Calculated properties

formula; space group; system; functional; formation energy of a close antisite pair [eV]
ordered Ga1.5Al0.5O3; P-1; single Al ↔ Ga site swap, charge: 0; r2SCAN meta-GGA; 0.01
Al4SiO8; C2/m; single Al ↔ Si site swap, charge: 0; r2SCAN meta-GGA; -0.18